Task: estimate the WC result for tetragonal KFe2As2 [No. 139] (remark: other calculations of this phase find no net moment).
Answer: total magnetic moment 1.47 μB per formula unit

Q: What does rev-vdW-DF2 give for rhombohedral BO [No. 166]?
A: The total magnetic moment is 0.00 μB per formula unit.

Q: What does r2SCAN meta-GGA give for MoOs6Si [P-6m2]?
A: The total magnetic moment is 0.00 μB per formula unit.

Q: What does r2SCAN+D3 give for trigonal CuNI [No. 164]?
A: The total magnetic moment is 0.00 μB per formula unit.

Q: What does r2SCAN meta-GGA give for rhombohedral LaHf2NbC2N2 [No. 166]?
A: The total magnetic moment is 0.00 μB per formula unit.

Task: estimate the HSE06 hybrid DFT result for PrNbO4 [C2/c] (remark: 4f moments left out).
Answer: total magnetic moment 0.00 μB per formula unit

Q: What does optB88-vdW give for HfTaVTe6 [P3m1] (remark: another spin order may be lower)?
A: The total magnetic moment is 1.29 μB per formula unit.

Task: estimate the r2SCAN meta-GGA result for orthorhombic GdNiZnGa3 [No. 63].
Answer: total magnetic moment 0.00 μB per formula unit